{"formula": "La8CoNi2Ir", "sg": "P2/m", "xc": "r²SCAN", "Ni quadrupolar coupling constant CQ (absolute value) [MHz]": 31.3, "frequency of the uppermost Ni NQR line [MHz]": 16.6}
{"formula": "trigonal LaCuS2O8", "sg": "P-3m1, No. 164", "xc": "r²SCAN", "Cu quadrupolar coupling constant CQ (absolute value) [MHz]": 1.72, "frequency of the uppermost Cu NQR line [MHz]": 0.859, "Vzz at the S nucleus [×10²¹ V/m²]": 0.73, "asymmetry parameter of the electric field gradient at S": 0.00, "S quadrupolar coupling constant CQ (absolute value) [MHz]": 1.23, "frequency of the uppermost S NQR line [MHz]": 0.613}
{"formula": "cubic GaV6Ge", "sg": "Pm-3, No. 200", "xc": "r²SCAN", "Ga quadrupolar coupling constant CQ (absolute value) [MHz]": 0.748, "frequency of the uppermost Ga NQR line [MHz]": 0.375, "Vzz at the Ge nucleus [×10²¹ V/m²]": 0.08, "asymmetry parameter of the electric field gradient at Ge": 0.08, "Ge quadrupolar coupling constant CQ (absolute value) [MHz]": 0.368, "frequency of the uppermost Ge NQR line [MHz]": 0.061}
{"formula": "tetragonal RhFeHfSc", "sg": "P4mm, No. 99", "xc": "r²SCAN", "Hf quadrupolar coupling constant CQ (absolute value) [MHz]": 35.7, "frequency of the uppermost Hf NQR line [MHz]": 7.09, "Vzz at the Fe nucleus [×10²¹ V/m²]": 1.20, "asymmetry parameter of the electric field gradient at Fe": 0.10, "Vzz at the Rh nucleus [×10²¹ V/m²]": -1.61, "asymmetry parameter of the electric field gradient at Rh": 0.88}
{"formula": "monoclinic ZnNbTi4", "sg": "C2/m, No. 12", "xc": "r²SCAN", "Zn quadrupolar coupling constant CQ (absolute value) [MHz]": 3.87, "frequency of the uppermost Zn NQR line [MHz]": 1.03}
{"formula": "rhombohedral ordered Sr0.25Ca0.75Br2", "sg": "R-3m, No. 166", "xc": "r²SCAN+rVV10", "Ca quadrupolar coupling constant CQ (absolute value) [MHz]": 1.03, "frequency of the uppermost Ca NQR line [MHz]": 0.220}
{"formula": "tetragonal HgCuCs2Br6", "sg": "I4/mmm, No. 139", "xc": "r²SCAN+U+rVV10", "Cu quadrupolar coupling constant CQ (absolute value) [MHz]": 37.0, "frequency of the uppermost Cu NQR line [MHz]": 18.5}
{"formula": "orthorhombic Be2CsPH2", "sg": "Cmcm, No. 63", "xc": "r²SCAN", "H quadrupolar coupling constant CQ (absolute value) [MHz]": 0.046, "frequency of the uppermost H NQR line [MHz]": 0.039}